At the B3LYP-D3(BJ) saddle energies with OrbMol vibrations in Eyring rates level, HF/trifluoroacetic acid at 135 °C and 20000 Pa (remark: the pressure is the additive's, beside 1,000 Pa of HF) shows a helper's share of the nitride's rate of 1, a log10 of the nitride's etch rate in nm/min of 0.40 and a log10 of the selectivity for nitride of 8.49.